Crystal  Space group  Functional  Enthalpy of formation [eV atom⁻¹]
Cs₂HgTl₂Te₂  C2/m, no. 12  r2SCAN+rVV10  -0.6